Calculated properties

| formula | symmetry | method | shortest C–H distance [Å] | shortest C–N distance [Å] | shortest C–C distance [Å] | shortest C–Br distance [Å] | shortest C–I distance [Å] |
|---|---|---|---|---|---|---|---|
| C4H2BrIN2 | Pnma, #62 | r2SCAN+rVV10 | 1.08 | 1.32 | 1.39 | 1.88 | 2.11 |